DFT results

Within r2SCAN, Ge1 O6 Zr2 (I41/a, #88) is found to have a V/N of 10.8 A^3/atom. Within r2SCAN, Au5 Cu1 Mn1 (P4/mmm, #123) is found to have a crystallographic density D_x of 15.3 g/cm^3. YFe2SiC (Cmcm) was studied in r2SCAN, where its magnetization M equals 0.00 Bohr magnetons per atom. A neutral Mn vacancy in monoclinic MnSb2S4 (C2/m) (site 2a at 0 0 0, Mn-rich) was studied in r2SCAN+rVV10, where its defect formation energy equals 2.47 eV. P-type conduction in Sr(ClO4)2·4H2O (P-1, #2) was studied in HSE06 with spin–orbit coupling (remark: The holes are so heavy that they may hop rather than move in bands, which the calculation assumes), where its Seebeck coefficient (1e+18 cm⁻³ doping, 900 K) equals 899 μV/K, its Seebeck coefficient (1e+19 cm⁻³ doping, 900 K) equals 701 μV/K, its Seebeck coefficient (1e+20 cm⁻³ doping, 900 K) equals 502 μV/K and its Seebeck coefficient (1e+21 cm⁻³ doping, 900 K) equals 305 μV/K. ZnGaAlTe2Se2 (C2) was studied in r2SCAN+rVV10, where its CBM effective mass equals 0.35 m₀. Within r2SCAN+rVV10, I1 S4 U1 (P-1, #2) is found to have a computed energy gap of 0.00 eV. Within r2SCAN+rVV10, Cd1 Sb2 (100) (Pna21, #33) (CdSb-terminated, with 2 Sb beneath, from the bulk band edges) is found to have a VBM depth below vacuum of 4.62 eV. Within AM05, C2 Ti1 Zr2 (Immm, #71) (on the lattice of HfZr2C2) is found to have a DOS within ~0.2 eV of E_F of 0.558 states/eV per atom. Within r2SCAN, F7 Ge1 K3 (P4/mbm, #127) is found to have an energy separation between the two highest valence bands of 0.00 eV. Within LDA, ordered Cd0.5Zn0.5S0.75Se0.25 (11-20) (R3m, #160) (4.0 Å film) is found to have an E_vac − E_CBM of 3.61 eV. Within LDA, Cd6 S1 Se5 (C2/m, #12) is found to have a formation energy of -0.48 eV/atom. Within r2SCAN with spin–orbit coupling, Ag4 Br1 Cl2 F1 (Pmn21, #31) is found to have a valence-band spin splitting Δ_v of 0.00 meV and a spin-orbit-induced spin splitting in the conduction band of 0.00 meV. Within r2SCAN+rVV10, Br15 Gd11 Ir3 (P63/m, #176) is found to have an energy above the hull (EAH) of 0.0 meV per atom, an atomisation energy per atom of 4.92 eV/atom, a crystallographic density D_x of 6.51 g/cm^3 and a DFT+SOC formation energy of -1.732 eV/atom. cubic MgSe2 (100) on top of trigonal SrMg2Sb2 (10-11) was studied in r2SCAN+rVV10 with HSE06 band edges, where its valence band lineup (MgSe2 measured from SrMg2Sb2) equals -0.95 eV and its conduction band lineup (MgSe2 measured from SrMg2Sb2) equals 0.42 eV. ferruccite (NaBF4) (Cmcm) was studied in PBEsol, where its computed energy gap equals 7.93 eV. Within r2SCAN, Al2 C1 V3 (P4132, #213) is found to have a magnetization M of 0.00 Bohr magnetons per atom. Within r2SCAN, Al5 Ho3 O12 (Ia-3d, #230) is found to have a dimensionless Fröhlich coupling strength for electrons of 2.91, a polaron binding energy for electrons of 224 meV, a polaron effective mass m*_p (electron) of 1.9 m₀, a Fröhlich electron-phonon coupling parameter for holes of 4.17, a h⁺ polaron binding energy of 326 meV and a polaron mass for holes of 6.7 m₀. Within r2SCAN+rVV10, In1 S4 Ta1 (P2/m, #10) is found to have a magnetization M of 0.00 Bohr magnetons per atom. Within HSE06, Co2 O7 V2 (010) (C2/m, #12) (8.5 Å film) is found to have a specific surface energy of 0.47 J/m2. C1 Ga1 Hf2 (11-20) (P63/mmc, #194) (4.9 Å film) was studied in r2SCAN, where its work function φ equals 3.55 eV. Within MACE-MPA-0 (machine-learned potential), Nb1 Pd1 (Pmma, #51) (remark: without LO-TO splitting) is found to have a highest optical phonon frequency at Γ of 177 1/cm. Within r2SCAN, Ba3 Ir1 O6 Y1 (R-3c, #167) is found to have a dimensionless Fröhlich coupling strength for electrons of 3.93, a polaron binding energy for electrons of 179 meV and a mean longitudinal optical phonon energy of 44 meV. Within r2SCAN with HSE06 band edges, a Cr atom occupying a vanadium lattice site (Cr_{V}) in tetragonal scheelite BiVO4 is found to have a full width at half maximum of the emission band at 300 K for hole capture at charge 0 of 0.59 eV.